First-principles data

Task: estimate the PBEsol result for kesterite Cu2GeSe4Zn (remark: without LO-TO splitting).
Answer: highest optical phonon frequency at Γ 252 1/cm

Q: What does r2SCAN give for AuZn2Zr3 in P4/mmm?
A: The average volume per atom is 18.9 A^3/atom.

Q: What does HSE06 give for KO8Ru2 in C2/m?
A: The theoretical bandgap is 0.00 eV.

Task: estimate the HSE06 result for SrMgCu2Si2 in C2/m.
Answer: average volume per atom 18.5 A^3/atom

Task: estimate the r2SCAN+U result for FeIO6Rb in P312 (remark: the magnetic order is undecided).
Answer: net magnetization 0.44 μB per atom

Q: What does r2SCAN+U give for AgPS in Pnma?
A: The bulk modulus B is 61 GPa.

Task: estimate the r2SCAN result for Zr5ZnBi3 in P63/mcm.
Answer: per-atom electron population of the occupied Bi(6p) states 3.5 and bismuth 6p band centre (filled states only, Fermi level at zero) -3.68 eV

Q: What does PBEsol give for AlBr4Cu in I-4?
A: The elastic stiffness c33 is 21.66 GPa, the elastic stiffness c44 is 11.50 GPa, the νH is 0.191, the longitudinal sound speed in the polycrystalline material is 2.154 km s⁻¹, the transverse wave speed cT in a polycrystalline solid is 1.332 km s⁻¹ and the θD^el is 142.9 K.

Q: What does r2SCAN give for Fr2MgSn in Cmcm?
A: The tin electric field gradient (Vzz) is -3.46 ×10²¹ V/m² and the tin electric field gradient (EFG) asymmetry parameter is 0.91.

Task: estimate the r2SCAN with HSE06 band edges result for the Li interstitial (Li_{i}) in Ag2O3 in Fdd2 (in equilibrium with the competing phases the host would decompose into).
Answer: formation energy at the VBM for charge state +1 -0.74 eV and formation energy at the VBM for charge state 0 0.94 eV

Q: What does Tersoff (force field) give for GeSi3 in P3m1 (-1.2% biaxial strain in the (0001) plane)?
A: The E(ε) − E(0) is 3.923 meV atom⁻¹ and the average of the two in-plane principal stresses (tension taken as positive) is -2.574 GPa.

Task: estimate the HSE06 with spin–orbit coupling result for holes in the valence band of antiperovskite BrLi3O.
Answer: Seebeck coefficient at 300 K and a carrier concentration of 1e+18 cm⁻³ 668 μV K⁻¹, Seebeck coefficient at 300 K and a carrier concentration of 1e+19 cm⁻³ 470 μV K⁻¹, Seebeck coefficient at 300 K and a carrier concentration of 1e+20 cm⁻³ 282 μV K⁻¹ and Seebeck coefficient at 300 K and a carrier concentration of 1e+21 cm⁻³ 129 μV K⁻¹

Q: What does r2SCAN and PBEsol+U give for AgCrS2 in R3m?
A: The electronic contribution to the dielectric constant is 11.4, the vibrational part of the static dielectric constant is 7.60, the optical refractive index is 3.38, the refractive index anisotropy (Δn) is 0.010, the electronic zero-frequency reflectivity R(0) is 0.295 and the optical polarizability is 13.6 Å³ per formula unit.

Task: estimate the r2SCAN+rVV10 and r2SCAN result for Ag3Te3Y in R-3.
Answer: position of the strongest infrared absorption band 142 1/cm, maximum IR mode intensity 461 km/mol, summed IR intensity ΣI_IR 1213 km/mol and max. polar LO freq. 173 1/cm

Task: estimate the HSE06 result for ordered ZnI0.5Br1.5 in Pmm2.
Answer: theoretical bandgap 3.01 eV

Task: estimate the r2SCAN result for IrLa2Ni3P4 in P-4m2.
Answer: site-resolved magnetic moment (Ir) 0.37 μB